DFT results

DFT-PBEsol gives Ti2Rh (space group Cmcm, no. 63) a unit cell volume (Z = 4) of 178.3 Å³ and a volume per atom of 14.86 Å³.

RPBE predicts that Na2YS2F (space group Cmmm, no. 65) has a unit cell volume (12 atoms) of 273.8 Å³ and a volume per atom of 22.82 Å³.

r2SCAN+rVV10 predicts that AcThTe6 (space group Amm2, no. 38) has a unit cell volume (Z = 2) of 526.7 Å³.

hybrid DFT (HSE06) gives Mg7ScRh2Ag6 (space group I4mm, no. 107) a unit cell volume of 565.6 Å³ and a number of formula units Z of 2.

DFT-PBEsol gives Pt3Au (space group Pm-3m) a unit cell volume (Z = 1) of 61.88 Å³.

r2SCAN+U predicts that CoFeCrO4 (space group Imma, no. 74) has a unit cell volume of 291.5 Å³ and a number of atoms in the cell of 28.

HSEsol gives Y2Hf2RuIr3 (space group I4mm, no. 107) a unit cell volume of 288.7 Å³ and a number of atoms in the cell of 16.

DFT-PBE predicts that MgZn6O7 (space group Cm) has a unit cell volume of 346.0 Å³ and a number of atoms in the cell of 28.

DFT-PBEsol gives Mg2ZrO4 (space group C2/m, no. 12) a unit cell volume of 179.7 Å³ and a number of atoms in the cell of 14.

r2SCAN+rVV10 gives WSTe (space group P3m1, no. 156) a unit cell volume (Z = 3) of 195.7 Å³.

DFT (r2SCAN) predicts that AgAlTe2 (space group I-42d, no. 122) has a unit cell volume of 491.4 Å³ and a number of atoms in the cell of 16.

DFT (r2SCAN) predicts that Hf2Fe9Ge4Si2 (space group R-3m) has a unit cell volume (hexagonal axes) of 683.4 Å³ and a number of atoms in the cell of 51.

DFT-PBEsol gives MgOsSi (space group Pnma) a unit cell volume of 176.4 Å³ and a number of formula units Z of 4.

DFT-PBE gives M'-YTaO4 (space group P2/c) a unit cell volume (12 atoms) of 151.2 Å³.

revTPSS gives B2 IrAl (space group Pm-3m, no. 221) a unit cell volume of 26.72 Å³ and a number of atoms in the cell of 2.

rigid-ion Morse (force field) gives CaSrZr2O6 (space group P4/mmm) a unit cell volume (10 atoms) of 142.0 Å³ and a volume per atom of 14.20 Å³.

DFT-PBE predicts that CdSnO3 (space group C2/m, no. 12) has a unit cell volume of 289.2 Å³, a number of atoms in the cell of 20 and a volume per atom of 14.46 Å³.

DFT (r2SCAN) predicts that Ta2Ru5IrB (space group P4/nmm, no. 129) has a unit cell volume of 247.1 Å³, a number of atoms in the cell of 18 and a volume per atom of 13.73 Å³.

MS2 predicts that KMgBi (space group P4/nmm, no. 129) has a unit cell volume (Z = 2) of 202.2 Å³.

r2SCAN+D4 gives (CNCl)3(CO2) (space group Pmm2, no. 25) a unit cell volume of 226.8 Å³ and a number of atoms in the cell of 12.

r2SCAN+D3(BJ) predicts that TlSiS3 (space group P-31m, no. 162) has a unit cell volume (Z = 2) of 226.6 Å³.

PET-OMat-S (machine-learned potential) gives ordered BaZn3.5Cd0.5 (space group P-4m2, no. 115) (remark: doubtful: it relaxed to a cell whose proportions differ from the given one's by over 8%) a unit cell volume (10 atoms) of 235.9 Å³.

PBE+U gives KCa2V3O10 (space group P4/mmm, no. 123) a unit cell volume of 202.6 Å³ and a number of formula units Z of 1.

EAM (force field) predicts that Fe2Co2Ni3Au5 (space group Cm, no. 8) has a unit cell volume of 327.1 Å³, a number of atoms in the cell of 24 and a volume per atom of 13.63 Å³.

optB88-vdW gives spinel ZnCo2O4 a unit cell volume (Z = 8) of 537.0 Å³.

r2SCAN+rVV10 predicts that Li2HgGeSe4 (space group I-42m, no. 121) has a unit cell volume (16 atoms) of 386.7 Å³.

EAM (force field) predicts that Ti5Al (space group P-62m, no. 189) has a unit cell volume of 104.1 Å³ and a number of atoms in the cell of 6.

DFT-PBE predicts that Os2Hg2O7 (space group Fd-3m, no. 227) has a unit cell volume of 1114 Å³, a number of atoms in the cell of 88 and a volume per atom of 12.66 Å³.

DFT-PBEsol gives beta-Li3PO4 (space group Pmn21) a unit cell volume of 154.4 Å³ and a number of formula units Z of 2.

DFT-PBEsol gives CuAg3Zn2Si2S8 (space group C2, no. 5) a unit cell volume of 622.3 Å³, a number of formula units Z of 2 and a volume per atom of 19.45 Å³.

PET-OMat-S (machine-learned potential) predicts that Cs2AuGaI6 (space group P4/mmm, no. 123) has a unit cell volume of 406.3 Å³ and a number of formula units Z of 1.

r2SCAN+U predicts that NaNiCo2F8 (space group Cmmm, no. 65) has a unit cell volume (24 atoms) of 280.6 Å³.